DFT results

Ag3SnP7 in No. 11, electron transport
functional: r²SCAN+SOC
remark: The undoped crystal's own electrons and holes change the coefficient by 10 μV/K or more up to 10¹⁹ per cm³ at 900 K, and the second set's often at heavier doping and lower temperature too. Those values hang on the gap, and on giving electrons and holes the same relaxation time. r2SCAN usually makes a gap too narrow. HSE06 gives these bands a gap of 1.09 eV
thermoelectric power at 300 K and a carrier density of 1e+18 cm⁻³: -466 μV K⁻¹
thermoelectric power at 300 K and a carrier density of 1e+19 cm⁻³: -273 μV K⁻¹
thermoelectric power at 300 K and a carrier density of 1e+20 cm⁻³: -112 μV K⁻¹
thermoelectric power at 300 K and a carrier density of 1e+21 cm⁻³: -31 μV K⁻¹

La2Ni16Al in R3m
functional: r²SCAN
volume dependence of the magnetic moment, ∂ln m/∂ln V: 1.94
bulk modulus under hydrostatic loading: 153 GPa

Ba2CrTaSe6 in No. 12
functional: r²SCAN+rVV10 shifted to the HSE06 gap
computed offset of the absorption onset above the band gap: 0.16 eV
E_onset (direct absorption, α = 10/μm): 1.62 eV
α at 589 nm (direct transitions only): 38 per μm
photovoltaic efficiency limit of a 0.5 μm film from direct optical transitions: 29.3 %

Ga7N2P4As in No. 160
functional: GGA-PBEsol
remark: without LO-TO splitting
highest Γ-point phonon frequency: 586 cm^-1

HfTiMnCo in No. 216
functional: r²SCAN
Fermi-level density of states: 0.33 per eV per atom

Ti9Se2(010)/trigonal La2O3(0001)
functional: r²SCAN+rVV10
remark: this method failed a lab check: work of separation
work of interfacial separation: 1.55 J m-2

Ba0.5Ca0.5HfO3/Ca0.5Pb0.5HfO3 heterostructure, (001) orientation, at the in-plane lattice constant of Ba0.5Ca0.5HfO3
functional: a dielectric-dependent hybrid+SOC
remark: this method failed a lab check: barrier for electrons
CBO (second layer − the first layer): -0.234 eV

SrIn2O4 in No. 227, temp. 600 K
functional: r²SCAN
median free path ℓ of the phonons that carry heat: 37 nm
median group speed of heat-conducting phonon modes: 2.8 km s⁻¹
median phonon lifetime (heat-carrying modes): 9.8 ps

Ni5O8 in C2/m, at 300 K
functional: r²SCAN+U
κph: 38 W/m·K
lattice thermal conductivity without isotope scattering: 39 W/m·K
lattice thermal conductivity at a grain size of 100 nm: 17 W/m·K
lattice heat diffusivity: 12 mm²/s
volumetric specific heat at constant volume: 3.05 MJ/(m³ K)
heat-capacity-weighted anharmonic linewidth-to-frequency ratio in percent: 0.58

Li3Mg2IrO6 in No. 12
functional: r²SCAN
first-neighbor distance r(Ir–O): 1.94 Å
first-neighbor distance r(Mg–O): 2.06 Å
first-neighbor distance r(Li–O): 2.10 Å

La2SiO5(010)/In4Te3(010)
functional: r²SCAN+rVV10
work of interfacial separation: 0.52 J m-2
shortest interatomic distance across the interface: 2.17 Å
interface dipole potential step ΔV: -1.30 eV

film of Ba3V2O8(0001) on SnSe2(0001)
functional: r²SCAN+rVV10 with HSE06 band edges
VBO (film − the substrate): 0.17 eV
CBO (film − the substrate): 4.24 eV

ordered GaAs0.75P0.25 in No. 215, temp. 300 K
functional: r²SCAN
force from third-order IFCs as % of that from second-order IFCs at classical thermal displacements: 16
percentage contribution of four-phonon processes to the scattering of heat-carrying phonons: 9
Wigner coherence term as a percentage of total κL: 1

CuPd(110)/paratellurite-structured TeO2(101)
functional: r²SCAN+rVV10
remark: this method failed its lab check
work of separation (WoS): 1.06 J m-2
work of adhesion Wad (at most 2γ_metal): 1.06 J m-2
contact angle: 117 deg

ordered Ba2Ge0.5Si0.5S4 in No. 26
functional: HSE06
computed band gap Eg: 3.6 eV

LiBiO2 in No. 72, electron transport
functional: r²SCAN+SOC
maximum PF/τ at 300 K: 16 ×10¹⁰ W/(m K² s)
maximum PF/τ at 600 K: 43 ×10¹⁰ W/(m K² s)
maximum PF/τ at 900 K: 68 ×10¹⁰ W/(m K² s)

BaNpS3 in No. 62
functional: r²SCAN+rVV10
NV (300 K): 7.3e+19 cm⁻³
splitting between the top valence band and the next same-spin band: 0.00 eV
splitting between the highest spin-up and highest spin-down valence states: 0.83 eV

SrAg10Al2 in No. 129
functional: r²SCAN
total magnetic moment per atom: 0.0 μB/atom

La6SbAs3Te2 in C2/m
functional: r²SCAN+rVV10
single-crystal elastic constant C46: -10.4 GPa

B3 ZnO
functional: r²SCAN
highest thickness-shear piezoelectric coupling K²: 11.8 %
maximum effective transverse piezoelectric coefficient e31,f: 0.93 C m⁻²
energy harvesting figure of merit in the optimum orientation: 10.1 GPa

LaTi2O5 in Pmmn
functional: r²SCAN+U
first-neighbor distance r(Ti–O): 1.78 Å
first-neighbor distance r(La–O): 2.49 Å

Rh7B3 in No. 186
functional: r²SCAN
CIE L*: 83
colour parameter a*: 0.00

NaIO3 in No. 173
functional: r²SCAN
computed minimum direct band gap with spin-orbit coupling: 4.48 eV

CsH3 in Cmcm
functional: HSE06
computed minimum vertical gap between the valence and conduction bands: 3.92 eV
computed band-gap energy (incl. SOC): 3.89 eV